First-principles data

We ran DFT (r2SCAN) on PbFCl-type europium oxychloride (P4/nmm, No. 129) and found that its absorption cross section per unit volume of a small sphere in water from 400 to 700 nm is 4.6 μm²/μm³ and its absorption cross section per unit volume of a small sphere in water from 700 to 1350 nm is 3.4 μm²/μm³.